Simulation summary

alpha-Si3N4 was studied in DFT-r2SCAN, where its unit cell volume (Z = 4) equals 292.5 Å³.